When the N_{O} defect in TiO₂-B (4i site at (0.26, 0, 0.15)) is calculated with r²SCAN with HSE06 band edges, the no. of unpaired electrons for defect charge +3 is 2, the no. of unpaired electrons for defect charge +2 is 1, the no. of unpaired electrons for defect charge +1 is 0.00 and the no. of unpaired electrons for defect charge -1 is 0.00.
We ran r2SCAN on ZnGeTeO₆ (P312) and found that its mean force-constant self-term for Zn is 86 N/m, its mean force-constant self-term for Ge is 444 N/m, its mean force-constant self-term for Te is 780 N/m and its mean force-constant self-term for O is 262 N/m.
When Ca₅Al₂ (Ibam) is calculated with r2SCAN, the calculated band gap is 0.00 eV.
When HfZr₄PtS₁₂ (C2/m) is calculated with r²SCAN+D3(BJ), the alloy formation enthalpy from the P3̄1m parent compounds Zr₂PtS₆ and HfZr₂S₆ is 4.645 meV atom⁻¹.
We ran HSE06 on NaLiBrCl (R3m) and found that its calculated smallest valence-to-conduction band separation at the same k-point is 5.83 eV.
We ran r²SCAN shifted to the HSE06 gap on ZnSe (R3m) and found that its calculated absorption edge offset above E_g is 0.04 eV, its photon energy hν at the 10 per micron onset of direct absorption is 3.85 eV, its linear absorption coefficient (direct transitions, 589 nm) is 0.00 per μm and its limiting efficiency of a 0.5-micrometre-thick solar cell based on the direct absorption spectrum is 12.4 %.
We ran r2SCAN on In₄Sn₅Bi (P4/mmm) and found that its Drude plasma frequency is 8.14 eV, its root mean square (RMS) electron velocity on the Fermi surface is 12.1 ×10⁵ m/s, its ρ_0 × λ is 9.57 ×10⁻¹⁶ Ω m², its minimum plasma frequency is 7.35 eV, its plasma frequency along the direction where it is highest is 8.51 eV and its ρ × λ (best axis) is 8.48 ×10⁻¹⁶ Ω m².
When MgAg₂ZnAl (P3m1) is calculated with r2SCAN, the Drude plasma frequency is 6.69 eV, the root mean square (RMS) electron velocity on the Fermi surface is 11.2 ×10⁵ m/s, the ρ_0 × λ is 12.5 ×10⁻¹⁶ Ω m², the minimum plasma frequency is 6.67 eV, the plasma frequency along the direction where it is highest is 6.73 eV and the ρ × λ (best axis) is 12.1 ×10⁻¹⁶ Ω m².
We ran r²SCAN+rVV10 on C₁₄H₁₁KO₄ (C2/c) and found that its energy above hull (E_hull) is 145 meV atom⁻¹, its cohesive energy is 5.25 eV per atom and its density ρ is 1.58 g/cm3.
We ran r²SCAN+U shifted to the HSE06 gap on orthorhombic perovskite NdCoO₃ (remark: 4f levels left out) and found that its photon energy hν at the 1 per micron onset of direct absorption is 3.01 eV, its calculated absorption edge offset above E_g is 0.11 eV, its photon energy hν at the 10 per micron onset of direct absorption is 3.22 eV, its linear absorption coefficient (direct transitions, 589 nm) is 0.00 per μm and its limiting efficiency of a 0.5-micrometre-thick solar cell based on the direct absorption spectrum is 4.6 %.
When AuInI4 (I-4) is calculated with r²SCAN+rVV10, the calculated band gap is 1.77 eV.
When the Pd₅Cu₂In₂ (1 9 1) surface (Cmcm) is calculated with r2SCAN, the γ_surf is 1.30 J m-2.
We ran r²SCAN + SOC on p-type carriers in Ba₂RuH₆ (Fm3̄m) (remark: The holes are so heavy that they may hop rather than move in bands, which the calculation assumes) and found that its Seebeck coefficient at 300 K and a carrier concentration of 1e+18 cm⁻³ is 740 μV K⁻¹, its Seebeck coefficient at 300 K and a carrier concentration of 1e+19 cm⁻³ is 542 μV K⁻¹, its Seebeck coefficient at 300 K and a carrier concentration of 1e+20 cm⁻³ is 346 μV K⁻¹ and its Seebeck coefficient at 300 K and a carrier concentration of 1e+21 cm⁻³ is 173 μV K⁻¹.
We ran r2SCAN on Ag₅Sb₃ (Cmmm) and found that its Ag 4d orbital occupancy per atom is 9.9, its centre of gravity of the occupied Ag 4d states with respect to the Fermi energy is -5.00 eV, its Sb 5s orbital occupancy per atom is 1.9, its centre of gravity of the occupied Sb 5s states with respect to the Fermi energy is -9.24 eV, its Sb 5p orbital occupancy per atom is 3.6 and its centre of gravity of the occupied Sb 5p states with respect to the Fermi energy is -3.45 eV.
We ran r2SCAN on Ca₂BiGaO₆ (P2₁/c) (temperature: 600 K) and found that its κ_ph is 2.2 W/mK, its isotopically pure κ_ph is 2.2 W/mK, its lattice contribution to the thermal conductivity with 100 nm grains is 2.0 W/mK, its lattice thermal diffusivity α_L is 0.69 mm²/s, its volumetric heat capacity at constant volume is 3.21 MJ/(m³ K) and its heat-capacity-weighted phonon–phonon linewidth in per cent of frequency is 7.0.
We ran r2SCAN on the Sc₂Cr₄Al₃C₃ (2 0 1̄) surface (C2/c) (top layer C, then Cr, Cr, C and Sc) and found that its WF is 4.04 eV.